TlMnSeF2 in P4/mmm
functional: HSE06
calculated Eg: 0.00 eV

Mn2I5Br in Pm
functional: HSE06
largest magnitude of the magnetisation integrated over one Mn-centred atomic sphere: 4.44 μB
largest magnitude of the magnetisation integrated over one I-centred atomic sphere: 0.36 μB